DFT results

- BaPd2Cd2 in I4/mmm, No. 139: r2SCAN volume of the conventional unit cell 240.4 Å³, number of atoms in the cell 10, volume per atom 24.04 Å³
- Ti4AlCN4 in R3m, No. 160: GFN1-xTB (tight binding) unit cell volume (hexagonal axes) 263.7 Å³, number of atoms in the cell 30